crystal  space group  method  result
ScZn3GaSe6  R3m  LDA  unit cell volume (hexagonal axes, Z = 3) 739.4 Å³
Tl3SbS3  R3m  r2SCAN+rVV10  unit cell volume (hexagonal axes) 586.1 Å³; number of formula units Z 3
(H3O)Fe(AsF6)2F  Pnma  r2SCAN+U+rVV10  unit cell volume (80 atoms) 908.8 Å³
benitoite-type BaSi4O9  -  r2SCAN  unit cell volume (Z = 2) 344.1 Å³